| formula | symmetry | method | result |
|---|---|---|---|
| Ca3MgPd | Pm-3m | r2SCAN | mass density 2.42 g/cm^3; energy above the convex hull of competing phases 132 meV atom⁻¹; cohesive energy 2.66 eV per atom; DOS at the Fermi level 0.61 per eV per atom |
| Ba2CoTaO6 | C2/m, monoclinic | r2SCAN+U | E_form -2.82 eV per atom |